{"compound": "NiTaO4", "space_group": "I41md", "method": "r2SCAN+U", "unit-cell volume [Å³]": 257.5, "number of atoms in the cell": 24, "volume per atom [Å³]": 10.73}
{"compound": "Co3 H1 Si1", "space_group": "Pm-3m, no. 221", "method": "DFT-r2SCAN", "unit-cell volume [Å³]": 42.85, "number of formula units Z": 1, "volume per atom [Å³]": 8.570}
{"compound": "Al6 Cu1 La1", "space_group": "P4/mmm, no. 123", "method": "r2SCAN-L", "unit-cell volume [Å³]": 152.4, "number of formula units Z": 1}
{"compound": "SrCaMnSe3", "space_group": "Pnma", "method": "r2SCAN+rVV10", "unit-cell volume (24 atoms) [Å³]": 613.9}
{"compound": "N21 Pb2 Ti12 W6", "space_group": "P-3, no. 147", "method": "DFT-r2SCAN", "unit-cell volume [Å³]": 469.4, "number of formula units Z": 1}
{"compound": "C1 Ge3 Si4", "space_group": "Cm, no. 8", "method": "DFT-PBEsol", "unit-cell volume (Z = 2) [Å³]": 289.6, "volume per atom [Å³]": 18.10}
{"compound": "TaSbO5", "space_group": "C2/c", "method": "DFT-r2SCAN", "unit-cell volume [Å³]": 340.5, "number of formula units Z": 4}
{"compound": "K₄Si₂₃ clathrate", "method": "revPBE", "unit-cell volume [Å³]": 1126, "number of atoms in the cell": 54}